## Fe$_{2}$CuGe (P6$_{3}$/mcm)
r2SCAN meta-GGA results
cell volume (Z = 6): 296.9 Å³

## KAgCl$_{3}$ (C2/c)
DFT (PBEsol) results
cell volume (20 atoms): 554.6 Å³
volume per atom: 27.73 Å³

## IrAg2Cu3 (P2/m)
HSE06 hybrid DFT results
cell volume (Z = 1): 84.64 Å³

## rutile titania
DFT-LDA results
cell volume (Z = 2): 60.72 Å³
volume per atom: 10.12 Å³

## Na2TiTeO6 (P21/c)
r2SCAN meta-GGA results
cell volume: 218.0 Å³
number of formula units Z: 2

## C2H8ClNOSi (P-1)
r2SCAN+D3(BJ) results
remark: doubtful
cell volume: 295.0 Å³
number of formula units Z: 2
volume per atom: 10.54 Å³

## GdBiSe$_{3}$ (R3m)
r2SCAN+rVV10 results
cell volume (hexagonal axes, Z = 3): 434.1 Å³

## Y$_{2}$Sc$_{2}$O (P4/mmm)
r2SCAN+rVV10 results
cell volume (Z = 1): 108.1 Å³

## aluminium monoiodide (AlI) (P6$_{3}$/mmc)
DFT (PBEsol) results
cell volume: 127.5 Å³
number of formula units Z: 2
volume per atom: 31.86 Å³

## IrPtNiSi3 (R3m)
r2SCAN+rVV10 results
cell volume (hexagonal axes): 265.2 Å³
number of formula units Z: 3

## NaAl$_{2}$O$_{2}$N (P6$_{3}$/mmc)
r2SCAN meta-GGA results
cell volume: 108.2 Å³
number of atoms in the cell: 12

## WNi$_{3}$Mg$_{2}$ (P4/mmm)
r2SCAN meta-GGA results
cell volume: 80.44 Å³
number of formula units Z: 1

## AlClIBr (P1)
HSE06+D3(BJ) results
cell volume (8 atoms): 220.7 Å³

## PdSbAs (Pmn2$_{1}$)
DFT (PBEsol) results
cell volume (Z = 2): 125.1 Å³
volume per atom: 20.85 Å³

## sodium dititanate (Na$_{2}$Ti$_{2}$O$_{5}$) (Ima2)
r2SCAN meta-GGA results
cell volume (36 atoms): 432.4 Å³

## Ti$_{4}$Fe$_{3}$Co$_{2}$ (P-3m1)
r2SCAN meta-GGA results
cell volume (Z = 1): 119.4 Å³

## Ca$_{3}$SnS$_{4}$ (I4$_{1}$32)
r2SCAN+rVV10 results
cell volume: 1498 Å³
number of atoms in the cell: 64

## CdO (P63/m)
r2SCAN meta-GGA results
cell volume (Z = 6): 239.1 Å³

## Gd2FeAl3 (R-3m)
r2SCAN meta-GGA results
cell volume (hexagonal axes, 18 atoms): 355.7 Å³

## LaThB$_{4}$C$_{2}$ (R-3m)
r2SCAN meta-GGA results
cell volume (hexagonal axes): 910.8 Å³
number of formula units Z: 9

## Li$_{2}$HfZr$_{3}$N$_{6}$ (Cm)
r2SCAN meta-GGA results
cell volume: 282.1 Å³
number of atoms in the cell: 24

## Ti$_{2}$Pt$_{2}$PbSi (P-4m2)
HSE12s results
cell volume (Z = 1): 110.1 Å³
volume per atom: 18.35 Å³

## LaCoGaGe$_{2}$ (I4mm)
r2SCAN meta-GGA results
cell volume: 185.2 Å³
number of atoms in the cell: 10

## rock-salt yttrium monocarbide
r2SCAN meta-GGA results
cell volume (Z = 4): 131.7 Å³
volume per atom: 16.46 Å³